DFT results

amorphous Si–Al–O–N (21.3 at.% Si, 18.9 at.% Al, 37.7 at.% O and 22.1 at.% N) / r2SCAN+rVV10 (remark: a learned potential made the glass) / volumetric mass density 2.93 g/cm³
Y2In2Te (space group R-3m) / DFT (r2SCAN) / crystal density 5.79 g/cm³ / E_hull (compound itself excluded from the hull) 323 meV per atom / E_coh 3.74 eV atom⁻¹ / density of states at the Fermi energy 0.64 per eV per atom
BiSbGeO5 (space group Cm) / DFT (r2SCAN) / crystal density 6.891 g/cm³ / mean nearest-neighbor separation 1.903 Å / lattice constant a 5.398 Å / lattice parameter b 15.90 Å / unit-cell edge length c 5.429 Å / β (conventional cell) 91.40 deg
Na2InGaS4 (space group Amm2) / hybrid DFT (HSE06) / crystal density 2.989 g/cm³ / mean nearest-neighbor separation 2.436 Å / lattice constant a 3.869 Å / lattice parameter b 7.753 Å / unit-cell edge length c 13.29 Å / mean first-shell distance ⟨R⟩ for the S site 2.528 Å
amorphous Hf74Si26 oxynitride with 11% N / r2SCAN+rVV10 (remark: a learned potential made the glass) / volumetric mass density 7.58 g/cm³
AuPbAs (space group P3m1) / DFT (r2SCAN) / crystal density 10.84 g/cm³ / mean nearest-neighbor separation 2.733 Å / lattice constant a 4.370 Å / unit-cell edge length c 4.438 Å / average distance from the Pb site to its 6 nearest neighbors 3.215 Å
MgZn3Si2O8 (space group Cm) / hybrid DFT (HSE06) / crystal density 5.399 g/cm³ / mean nearest-neighbor separation 1.850 Å / lattice constant a 9.501 Å / lattice parameter b 2.758 Å / unit-cell edge length c 9.497 Å / β (conventional cell) 90.19 deg
Cd3Y6Al2In (space group Immm) / DFT (r2SCAN) / crystal density 5.692 g/cm³ / mean nearest-neighbor separation 3.175 Å / lattice constant a 5.224 Å / lattice parameter b 7.405 Å / unit-cell edge length c 15.68 Å / average distance from the Cd site to its 8 nearest neighbors 3.202 Å
Cu2NiMn3O8 (space group P4_332) / DFT (r2SCAN) / crystal density 5.69 g/cm³ / E_hull (compound itself excluded from the hull) -19 meV per atom / E_coh 4.83 eV atom⁻¹
SrPbS2 (space group P4/mmm) / r2SCAN+rVV10 / crystal density 5.58 g/cm³ / E_hull (compound itself excluded from the hull) -6 meV per atom / E_coh 4.39 eV atom⁻¹
amorphous Al–Y–O (27.6 at.% Al, 12.4 at.% Y and 60 at.% O) / r2SCAN+rVV10 (remark: a learned potential made the glass) / mass per unit volume 3.843 g/cm³ / elastic modulus (E) 118.338 GPa / average coordination number of the cations 5.029 / average distance between bonded atoms 2.001 Å / formation energy per atom (E_form) -3.422 eV atom⁻¹
PbZrO3 (space group P21/c) / DFT (r2SCAN) / crystal density 7.48 g/cm³ / E_hull (compound itself excluded from the hull) 45 meV per atom / E_coh 6.11 eV atom⁻¹; vs measured: PbZrO3 (Pbam): density 8.3 g/cm³
La3Co4P4 (space group Immm) / DFT (r2SCAN) / crystal density 6.85 g/cm³
amorphous In–Si–O (34.8 at.% In, 4.3 at.% Si and 60.9 at.% O) / r2SCAN+rVV10 (remark: a learned potential made the glass) / volumetric mass density 6.40 g/cm³
Y3Sn (space group P42/n) / DFT (r2SCAN) / crystal density 5.23 g/cm³ / E_hull (compound itself excluded from the hull) 44 meV per atom / E_coh 4.44 eV atom⁻¹ / density of states at the Fermi energy 0.78 per eV per atom
Ruddlesden-Popper Ca3Ti2O7 / DFT (r2SCAN) / crystal density 3.82 g/cm³ / E_hull (compound itself excluded from the hull) 11 meV per atom / E_coh 6.35 eV atom⁻¹; vs measured: density 3.75 g/cm³ (annealed at 1200 C)
AgMgGaTe3 (space group Cm) / r2SCAN+rVV10 / crystal density 5.17 g/cm³ / E_hull (compound itself excluded from the hull) 31 meV per atom / E_coh 3.10 eV atom⁻¹
Nb3Ge5 (space group Immm) / DFT (r2SCAN) / crystal density 7.97 g/cm³ / E_hull (compound itself excluded from the hull) 64 meV per atom / E_coh 5.13 eV atom⁻¹ / density of states at the Fermi energy 0.33 per eV per atom
SrZn2SnGe (space group I4mm) / DFT (r2SCAN) / crystal density 6.05 g/cm³
amorphous Ti–La–O (26.4 at.% Ti, 8.3 at.% La and 65.3 at.% O) / r2SCAN+rVV10 (remark: a learned potential made the glass) / mass per unit volume 4.590 g/cm³ / elastic modulus (E) 103.241 GPa / average coordination number of the cations 6.078 / average distance between bonded atoms 2.117 Å / formation energy per atom (E_form) -3.455 eV atom⁻¹
amorphous In–Si–O (26.4 at.% In, 11.3 at.% Si and 62.3 at.% O) / r2SCAN+rVV10 (remark: a learned potential made the glass) / mass per unit volume 5.508 g/cm³ / elastic modulus (E) 92.791 GPa / average coordination number of the cations 5.112 / average distance between bonded atoms 2.031 Å / formation energy per atom (E_form) -2.172 eV atom⁻¹
amorphous Al63La37 oxide / r2SCAN+rVV10 (remark: a learned potential made the glass) / mass per unit volume 4.615 g/cm³ / elastic modulus (E) 104.106 GPa / average coordination number of the cations 5.379 / average distance between bonded atoms 2.152 Å / formation energy per atom (E_form) -3.457 eV atom⁻¹
BaCaNI (space group R-3m) / r2SCAN+rVV10 / crystal density 4.99 g/cm³ / E_hull (compound itself excluded from the hull) 82 meV per atom / E_coh 4.00 eV atom⁻¹
Ba2Sr3O5 (space group Immm) / DFT (r2SCAN) / crystal density 5.46 g/cm³ / E_hull (compound itself excluded from the hull) 22 meV per atom / E_coh 5.23 eV atom⁻¹
Cd4ZnGaN2 (space group P-6m2) / DFT (r2SCAN) / crystal density 7.462 g/cm³ / mean nearest-neighbor separation 2.472 Å / lattice constant a 3.418 Å / unit-cell edge length c 13.47 Å / average distance from the Cd site to its 3 nearest neighbors 2.334 Å
amorphous Al–Y–Sc–O–N (31.5 at.% Al, 10.3 at.% Y, 3.1 at.% Sc, 30.3 at.% O and 24.8 at.% N) / r2SCAN+rVV10 (remark: a learned potential made the glass) / mass per unit volume 3.720 g/cm³ / elastic modulus (E) 165 GPa / average coordination number of the cations 4.68 / average distance between bonded atoms 2.017 Å / formation energy per atom (E_form) -2.49 eV atom⁻¹
amorphous AsSbTeSe (atomic ratio As:Sb:Te:Se = 12:19:38:31) / r2SCAN+rVV10 (remark: a learned potential made the glass) / volumetric mass density 5.34 g/cm³
LaHfSbO6 (space group P2_1/c) / r2SCAN+rVV10 / crystal density 7.42 g/cm³ / E_hull (compound itself excluded from the hull) -10 meV per atom / E_coh 6.48 eV atom⁻¹
Rb3ScF6 (space group Fm-3m) / DFT (r2SCAN) (remark: elastically unstable) / crystal density 3.48 g/cm³
amorphous Si–Ca–O–N (25.2 at.% Si, 17.5 at.% Ca, 36.1 at.% O and 21.2 at.% N) / r2SCAN+rVV10 (remark: a learned potential made the glass) / mass per unit volume 2.910 g/cm³ / elastic modulus (E) 97.613 GPa / average coordination number of the cations 4.891 / average distance between bonded atoms 2.074 Å / formation energy per atom (E_form) -2.472 eV atom⁻¹
amorphous La–Si–O–N (23.4 at.% La, 16.3 at.% Si, 45.9 at.% O and 14.5 at.% N) / a learned potential / density (d) 5.107 g/cm³ / atomic number density ρ0 66.233 atoms/nm³ / average coordination number of the cations 5.805
Ce2FeO4 (space group I4/mmm) / DFT (PBEsol) / crystal density 7.729 g/cm³ / mean nearest-neighbor separation 2.072 Å / lattice constant a 3.740 Å / unit-cell edge length c 12.29 Å / average distance from the Ce site to its 9 nearest neighbors 2.568 Å